Simulation summary

1. fcc Ir (Fm-3m): DFT-PBEsol volume of the unit cell 56.31 Å³, number of atoms in the cell 4, volume per atom 14.08 Å³
2. wurtzite beryllium telluride: DFT-PBEsol volume of the unit cell (4 atoms) 88.33 Å³